Computed values

GGA-PBEsol predicts that PdK₂O₂ (Cmc2₁, no. 36) has a cell volume (20 atoms) of 325.6 Å³ and a volume per atom of 16.28 Å³.
r2SCAN+rVV10 gives Nb₂CoS₄ (Pc, no. 7) a cell volume of 251.0 Å³ and a number of atoms in the cell of 14.